Formula & Symmetry & Theory & Result \\
\hline
Fe4MnRuPt4Ni2 & P4mm & PET-OMat-S (machine-learned potential) & bulk modulus B 167 GPa \\
rhombohedral SrPdAgIn & R3m & DFT-r2SCAN & C$_{11}$ 110 GPa; C$_{12}$ 58.5 GPa; C$_{13}$ 22.6 GPa; C$_{33}$ 56.3 GPa; C$_{44}$ 15.5 GPa; C$_{14}$ -0.2 GPa \\
monoclinic MgMo$_{3}$F$_{20}$ & P2$_{1}$/c & r2SCAN+U+rVV10 & mean atomic volume 13.6 Å³/atom \\
rhombohedral Bi$_{3}$In$_{3}$S$_{8}$ & R$\bar{3}$m & r2SCAN+rVV10 & shear modulus 10.1 GPa; E 28.7 GPa; ν 0.42; ρ 5.50 g/cc; bulk modulus 59.8 GPa; elastic anisotropy (universal index) 0.19 \\